First-principles data

compound; space group; method; result
InSn2As; Pmmn; r²SCAN+rVV10; "unit cell volume 253.3 Å³; number of formula units Z 2"
Ag2CuSiS2Se2; C2; DFT (PBEsol); "unit cell volume 335.2 Å³; number of atoms in the cell 16"
hexagonal chromium(III) bromide; P63/mcm; r²SCAN+U+rVV10; unit cell volume (Z = 2) 222.6 Å³
trigonal MgHf2Co2CuSb3; P3m1; DFT (r2SCAN); unit cell volume (Z = 1) 168.2 Å³